{"compound": "ZnPo", "space_group": "F-43m", "system": "(100) surface", "method": "r2SCAN", "surface energy [J/m²]": 0.3}
{"compound": "CaCoB2", "space_group": "Pnma", "system": "(011) surface", "method": "r2SCAN", "surface energy [J/m²]": 1.2}
{"compound": "Ru2GdP2", "space_group": "I4/mmm, tetragonal", "system": "(001) slab, top layer a half layer of Gd, then P", "method": "r2SCAN", "surface energy [J/m²]": 1.2}
{"compound": "CuMg2ScSe4", "space_group": "Cm", "system": "(010) surface", "method": "r2SCAN", "surface energy [J/m²]": 0.5}
{"compound": "Hf3SiC2", "space_group": "P63/mmc, hexagonal", "system": "(10-11) slab", "method": "r2SCAN", "surface energy [J/m²]": 2.3}
{"compound": "Ti3Ca4Sr4Ge5O24", "space_group": "P1, triclinic", "system": "(110) slab", "method": "r2SCAN", "surface energy [J/m²]": 1.3}